At the DFT (r2SCAN) level, Sr2Pt4CuSn3 [P-4m2] shows an electron occupation of the 5p subshell per tin atom of 3.0 and an E$_F$-referenced center of mass of the occupied Sn 5p partial DOS of -3.38 eV.

At the r2SCAN+rVV10 level, In4GaI5 [I4/m] shows an electron occupation of the 5p subshell per iodine atom of 5.2 and a DOS-weighted average of E − E$_{VBM}$ over occupied I 5p states of -2.94 eV.